monoclinic In₃GaAl₂N₆(100) surface [#5], 14.9 Å film
functional: rev-vdW-DF2
surface ionization potential (IP): 5.40 eV

stannite Cu2CdSnS4 [I-42m], (001) surface
functional: r²SCAN+rVV10
surface ionization potential (IP): 5.16 eV

tetragonal CO₂(001) surface [#136], terminated by half a layer of CO₂ over CO₂, from the bulk band edges
functional: r²SCAN+rVV10
surface ionization potential (IP): 8.63 eV

monoclinic C₁₀H₁₂Co₂N₂O₁₀(010) surface [#14], terminated by half a layer of H over half a layer of CN, half a layer of CH, half a layer of CH, H, half a layer of CN, H, C, O, O, half a layer of H and C, from the bulk band edges
functional: HSE06
surface ionization potential (IP): 6.44 eV

Cu3Nb2O8 [P-1], (001) surface, 5.8 Å film
functional: r²SCAN
remark: not the ground state
surface ionization potential (IP): 6.61 eV

Al4SbAs3 [P-43m], (100) surface, ending in half a plane of Al over SbAs, from the bulk band edges
functional: HSE06
surface ionization potential (IP): 5.45 eV

BaCoO2 [P3121], (10-10) surface, 6.6 Å film
functional: r²SCAN
surface ionization potential (IP): 3.25 eV

GaCr(BO3)2 [R-3], (10-14) surface, ending in 2 O over GaCrB2O2, from the bulk band edges
functional: HSE06
surface ionization potential (IP): 8.41 eV

trigonal HgGeS(112̄0) surface [#156], 10.7 Å film
functional: r²SCAN+SOC
surface ionization potential (IP): 5.42 eV

Rb₄BeP₂, (112̄0) thin film, about 9 Å thick (on the ordered crystal's own axes), with Cd for the outermost Be
functional: GGA-PBEsol
ionization potential (IP): 2.74 eV

SrCa5O6 [C2/m], (131) surface, ending in SrCa5O6 over SrCa5O6, from the bulk band edges
functional: r²SCAN
surface ionization potential (IP): 4.25 eV

tetragonal Ag₄SiO₄(111) surface [#86]
functional: r²SCAN
surface ionization potential (IP): 6.10 eV

CdSn₅O₆, nanosheet, -0.8% biaxial strain in its plane
functional: GGA-PBEsol
remark: doubtful
ionization potential (IP): 4.84 eV

monoclinic LaY₃Se₆(100) surface [#11], terminated by Se over Y, from the bulk band edges
functional: r²SCAN+rVV10
surface ionization potential (IP): 5.11 eV

Ba3CaNb2O9 [P-3m1], (01-12) surface, ending in half a plane of O over BaNb, from the bulk band edges
functional: HSE06
surface ionization potential (IP): 6.24 eV

orthorhombic SrLa₃MgAlO₈(110) surface [#38], terminated by SrLa₃MgAlO₈ over SrLa₃MgAlO₈, from the bulk band edges
functional: r²SCAN
surface ionization potential (IP): 4.45 eV

orthorhombic Na₂PdSe₂(100) surface [#36], 7.4 Å film
functional: r²SCAN
surface ionization potential (IP): 3.96 eV

orthorhombic NaNb₃O₈(011) surface [#72], terminated by O over O, from the bulk band edges
functional: HSE06
surface ionization potential (IP): 9.09 eV

orthorhombic YF3 [Pnma], (010) surface, ending in F over YF, from the bulk band edges
functional: r²SCAN
surface ionization potential (IP): 9.66 eV

trigonal SrMgCoF₆(101̄2) surface [#163], terminated by 2 F over 2 F and MgCo, from the bulk band edges
functional: r²SCAN+U
surface ionization potential (IP): 6.68 eV

monoclinic Ba₂GeP₂(010) surface [#14], terminated by Ge over 2 P, from the bulk band edges
functional: HSE06
surface ionization potential (IP): 3.87 eV

orthorhombic GeO [#31], nanosheet, 1 layer
functional: HSE06
surface ionization potential (IP): 6.45 eV

orthorhombic La₄Bi₂S₉(201) surface [#62], terminated by LaS over S and La, from the bulk band edges
functional: HSE06
surface ionization potential (IP): 6.04 eV

MgHgI2 [R-3m], (11-20) surface, 6.1 Å film
functional: AM05
surface ionization potential (IP): 5.32 eV

monoclinic Zr₂N₂O(100) surface [#12], 15.6 Å film
functional: GGA-PBEsol
surface ionization potential (IP): 3.83 eV

orthorhombic RbAuSe(010) surface [#63], terminated by Se over Rb, from the bulk band edges
functional: HSE06
surface ionization potential (IP): 4.80 eV

trigonal GaGeO₃(101̄1) surface [#162]
functional: r²SCAN
surface ionization potential (IP): 7.17 eV

CaAl2Si2-type BaMg₂As₂(0001) surface, terminated by Mg over As, from the bulk band edges
functional: HSE06
surface ionization potential (IP): 4.22 eV

FrRbMnF6 [F-43m], (110) surface, 9.4 Å film
functional: GGA-PBEsol
surface ionization potential (IP): 6.75 eV

triclinic CuGeF₆(010) surface [#2], terminated by F over 2 F, from the bulk band edges
functional: r²SCAN
surface ionization potential (IP): 8.65 eV

rhombohedral Ba₃(BO₃)₂(011̄2) surface [#167], terminated by O over Ba, from the bulk band edges
functional: r²SCAN
surface ionization potential (IP): 4.77 eV

monoclinic ordered Ba₀.₂Sr₀.₈O(101) surface [#12], terminated by BaSr₄O₅ over BaSr₄O₅, from the bulk band edges
functional: r²SCAN
surface ionization potential (IP): 3.88 eV